Computed values

Formula; Symmetry; Method; Result
Br3F; Cmc2_1, no. 36; HSE06+D3; "volume of the conventional unit cell 501.9 Å³; number of atoms in the cell 16"
Ta3WC4; C2/m, no. 12; PBE; unit cell volume (Z = 2) 176.4 Å³
CsAg3I4; C2/m, no. 12; r2SCAN+rVV10; "volume of the conventional unit cell 1171 Å³; number of formula units Z 4"
BaMn2Sn2; I4/mmm, no. 139; PET-OMat-S (machine-learned potential); volume of the conventional unit cell (Z = 2) 265.4 Å³